Within r2SCAN, Ba3Zn2Al4 (P-6m2, no. 187) is found to have an occupation n_5p per Ba atom of 6.0, a barycentre of the filled part of the Ba 5p band referenced to the Fermi energy of -13.78 eV, an occupation n_3d per Zn atom of 10, a barycentre of the filled part of the Zn 3d band referenced to the Fermi energy of -7.20 eV, an occupation n_3p per Al atom of 2.8 and a barycentre of the filled part of the Al 3p band referenced to the Fermi energy of -1.65 eV.
Within r2SCAN+U+rVV10, Hg3MnO2F6 (P-3m1, no. 164) is found to have a m_h (∥ ab) of 1.7 mₑ and a hole effective mass along the c axis of 18 mₑ.